First-principles data

compound; symmetry; method; interband ε2 (0.5 eV); interband ε2 (0.75 eV); interband ε2 (1 eV); interband ε2 (1.25 eV); interband ε2 (1.5 eV); interband ε2 (2 eV)
AuAgSrBa; F-43m; r2SCAN meta-GGA; 79; 17; 8.8; 6.5; 5.5; 4.9